DFT results

At the r2SCAN+U level, Mo2 Na3 O6 Tb1 [C2/m] shows a bulk modulus of 101 GPa.

At the r2SCAN level, Ba2 Mn1 O4 [Pnma] shows a bulk modulus of 72 GPa.

According to r2SCAN, La2Cu3ZnGa4 [P-4m2] has a bulk modulus of 90 GPa.

At the r2SCAN level, Al3 O6 Y1 [C2/c] shows a bulk modulus of 171 GPa.

At the r2SCAN level, low-pressure Mg3BN3 shows a bulk modulus of 106 GPa.

At the PBEsol level, RbAgSe [P4/nmm] shows a bulk modulus of 27 GPa.

At the r2SCAN level, As1 C1 Ti1 V1 [P-3m1] shows a bulk modulus of 199 GPa.

At the r2SCAN level, B1 Cu1 Ti1 [Cmcm] shows a bulk modulus of 194 GPa.